YCuSTe (P21/c), (010) surface, 3.7 Å film | HISS+SOC | calculated direct band gap 2.869 eV
amorphous Hf63Zr30Mg7 oxide | r²SCAN (remark: a learned potential made the glass) | total dielectric constant (electronic + ionic) 19.6
V3CrO10 (#115) | r²SCAN+U+rVV10 | layer exfoliation energy 24.2 meV/Å² | exfoliation energy 73 meV/atom | single-layer electronic density of states at the Fermi energy 0.18 per eV per atom | work function W of the 2D sheet 6.69 eV
Ag7Sb (Fm-3m) | r²SCAN | Drude plasma frequency 6.01 eV | root mean square (RMS) electron velocity on the Fermi surface 10.8 ×10⁵ m/s | ρ·λ 15.1 ×10⁻¹⁶ Ω m²
Bi2InS4 (Pbam) | r²SCAN+rVV10 | D(E_F) with spin-orbit interaction 0.48 per eV per atom
Al2SiO5 (Pnnm), F on O's site, site 4g at 0.08 0.14 0, in the growth that favours it most | r²SCAN with HSE06 band edges (remark: further charges may be stable) | ΔE_f(q = +1) with the Fermi energy at the VBM -3.33 eV | ΔE_f(q = -1) with the Fermi energy at the VBM 9.50 eV
ZrCu3Se4 (#38) | r²SCAN | occupation n_3d per Cu atom 9.7 | centroid of the occupied Cu 3d PDOS (E_F = 0) -2.21 eV | occupation n_4d per Zr atom 2.7 | occupation n_4p per Se atom 4.7 | centroid of the occupied Se 4p PDOS (E_F = 0) -3.34 eV
C10H22Cl2N2O4 (#2) | r²SCAN+rVV10 | ⟨q_Bader⟩(C) 0.44 e | ⟨q_Bader⟩(H) 0.17 e | ⟨q_Bader⟩(O) -1.28 e | ⟨q_Bader⟩(N) -1.17 e | ⟨q_Bader⟩(Cl) -0.31 e
MoYSi (#62) | r²SCAN | lightness in the CIE L*a*b* color space 76 | color coordinate a* 1 | CIELAB b* -1 | chroma (C*_ab) 1
RuInO4 (#13), at 300 K | r²SCAN | cutoff frequency for 50% of the phonon heat transport in 100 nm grains 97 cm-1 | cutoff frequency for 90% of the phonon heat transport in 100 nm grains 236 cm-1
ZnCu2NiLa (#44) | r²SCAN | ε_2^inter(3 eV) 11 | ε_2^inter(5 eV) 4.5
AlHf2Ge4 (#115) | r²SCAN | ⟨q_Bader⟩(Hf) 1.51 e | ⟨q_Bader⟩(Al) 1.49 e | ⟨q_Bader⟩(Ge) -1.13 e
AuI (P42/ncm), electrons | HSE06 with spin–orbit coupling | thermoelectric power at 900 K and a carrier density of 1e+18 cm⁻³ -724 μV/K | thermoelectric power at 900 K and a carrier density of 1e+19 cm⁻³ -526 μV/K | thermoelectric power at 900 K and a carrier density of 1e+20 cm⁻³ -329 μV/K | thermoelectric power at 900 K and a carrier density of 1e+21 cm⁻³ -148 μV/K
Au2GeSb (#166) | GGA-PBEsol | B_0 100 GPa
Pt2Nb3N (#213) | r²SCAN | real part ε_1 of the complex permittivity for 633 nm light 1.3 | Im(ε) at 633 nm 25
Ba2Mn2Bi2O (P63/mmc) | r²SCAN | Weiss constant θ -422 K